Simulation summary

tetragonal gold (Au) (I4/mmm, No. 139)
functional: DFT-LDA
unit cell volume: 33.37 Å³
number of atoms in the cell: 2

NiAs-type MoN (P63/mmc)
functional: DFT-LDA
unit cell volume: 38.82 Å³
number of atoms in the cell: 4